Simulation summary

Calculations on TeAt in #12 with r2SCAN+rVV10 yield an E_hull of 0.0 meV/atom, a theoretical density of 6.92 g/cm3 and a formation energy with SOC of -0.011 eV/atom.
Calculations on PuCl₄F in #87 with r2SCAN+rVV10 yield an E_hull of 121 meV/atom, a cohesive energy of 3.71 eV/atom, a theoretical density of 4.20 g/cm3 and a formation energy with SOC of -2.120 eV/atom.
With r2SCAN+rVV10, we obtain for MnONH in #160 an E_hull of 55 meV/atom, a cohesive energy of 4.44 eV/atom and a theoretical density of 4.12 g/cm3.
With r2SCAN+U, we obtain for NaTlUCl6 in P-31c an E_hull of 3 meV/atom and a theoretical density of 3.80 g/cm3.
With r2SCAN+rVV10, we obtain for Tl2TmNpSe4 in P2/m (remark: 4f levels left out) an E_hull of 7 meV/atom, a theoretical density of 8.13 g/cm3 and a μ_net without 4f moments of 0.00 μB per formula unit.
Calculations on NaZnCrO₄ in #82 with r2SCAN+U yield an E_hull of 121 meV/atom and a theoretical density of 3.21 g/cm3.
Calculations on Cs6Ho21Te34Cl in C2/m with r2SCAN+rVV10 (remark: 4f levels left out) yield an E_hull of 0.0 meV/atom and a theoretical density of 6.39 g/cm3.
With r2SCAN+rVV10, we obtain for AlSn4Se6 in P1 an E_hull of 100 meV/atom, a cohesive energy of 3.57 eV/atom, a theoretical density of 4.81 g/cm3 and a formation energy with SOC of -0.486 eV/atom.
Calculations on C₁₃H₁₇NO₃ in #2 with r2SCAN+rVV10 yield an E_hull of 164 meV/atom, a cohesive energy of 4.75 eV/atom and a theoretical density of 1.35 g/cm3.
With r2SCAN, we obtain for RbSrNbO₄ in #11 an E_hull of 88 meV/atom, a cohesive energy of 5.70 eV/atom and a theoretical density of 3.70 g/cm3.
Measurements on CaIn2S4 (spinel, Fd-3m) find a density of 4.1 g/cm³. With r2SCAN, we obtain for calcium indium sulfide in #91 an E_hull of 33 meV/atom, a cohesive energy of 3.89 eV/atom and a theoretical density of 3.90 g/cm3.
As measured, MgPdF6 (LiSbF6 type, R-3) has a density of 4.21 g/cm³ (X-ray). With r2SCAN, we obtain for MgPdF6 in P-31c an E_hull of 8 meV/atom, a cohesive energy of 3.74 eV/atom and a theoretical density of 4.33 g/cm3.
Calculations on Ga₃O₃N in #174 with r2SCAN yield an E_hull of 72 meV/atom, a cohesive energy of 4.72 eV/atom and a theoretical density of 4.98 g/cm3.
Calculations on C₆H₆BiCl₄N₃ in #2 with r2SCAN+rVV10 yield an E_hull of 212 meV/atom, a cohesive energy of 4.44 eV/atom, a theoretical density of 2.69 g/cm3 and a formation energy with SOC of -0.294 eV/atom.
With r2SCAN, we obtain for Ca₂AcNbN₄ in #31 an E_hull of 0.0 meV/atom, a cohesive energy of 5.55 eV/atom, a theoretical density of 5.17 g/cm3 and a formation energy with SOC of -1.389 eV/atom.
With r2SCAN, we obtain for YAl₂CmO₆ in #44 an E_hull of 19 meV/atom, a cohesive energy of 6.75 eV/atom, a theoretical density of 7.79 g/cm3, a total moment μ_tot of 7 μB per formula unit and a formation energy with SOC of -3.529 eV/atom.